formula; space group; theory; result
ZrFe5Ge; P6_3/mmc, No. 194; r2SCAN; net magnetic moment 12.45 μB per formula unit
Ba7In2P; C2/c; r2SCAN; total magnetization per formula unit 0.92 μ_B
Sr7Cu16ZnO24; Pm, No. 6; r²SCAN+U; magnetic moment 0.00 μB per formula unit
Hf2Ni; I4/mcm, No. 140; r2SCAN; total magnetization per formula unit 0.00 μ_B